DFT results

Task: estimate the DFT (r2SCAN) result for monoclinic NaMn4O8 (sodium manganese oxide) in C2/m, No. 12.
Answer: magnetic moment 13.0 μB per formula unit

Q: What does DFT (PBEsol) give for MnCo3 in P63/mmc (remark: doubtful)?
A: The magnetic moment per formula unit is 0.09 μB.

Q: What does BEEF-vdW give for NaCl-type AsLa?
A: The total magnetic moment is 0.00 μB per formula unit.

Task: estimate the r2SCAN+rVV10 result for LuMgCd in P-6m2.
Answer: net magnetic moment 0.00 μB/formula unit

Task: estimate the DFT (r2SCAN) result for YAG (Y3Al5O12) in Ia-3d.
Answer: total magnetic moment per formula unit 0.00 μB

Q: What does MVS give for trigonal BaMoWO6 (barium molybdenum tungsten oxide) in P-31m, No. 162 (remark: doubtful: a missing or small moment may come from starting with too little spin, or none; another spin order may be lower)?
A: The magnetic moment is 1.18 μB per formula unit.

Q: What does r2SCAN+rVV10 give for tetragonal CsAu2Sb (cesium gold antimonide) in P4/nmm, No. 129?
A: The M_tot is 0.00 μB per formula unit.

Task: estimate the DFT (r2SCAN) result for orthorhombic Cd2GeO4 in Cmcm, No. 63.
Answer: magnetic moment per formula unit 0.00 μB

Task: estimate the DFT (PBEsol) result for Sr3Ru2SnO9 in Cmmm (remark: another spin order may be lower).
Answer: M_tot 4.00 μB per formula unit

Task: estimate the DFT (r2SCAN) result for cubic FeH3 (iron hydride) in Pm-3m, No. 221 (remark: other calculations of this phase find no net moment).
Answer: magnetic moment 0.74 μB/formula unit

Task: estimate the DFT (r2SCAN) result for monoclinic Pd5S2 (palladium sulfide) in C2/c, No. 15.
Answer: net magnetic moment 0.00 μB/formula unit

Task: estimate the DFT (r2SCAN) result for cubic Y-Pd-Sn compound YPd2Sn in Fm-3m, No. 225.
Answer: M_tot 0.00 μB per formula unit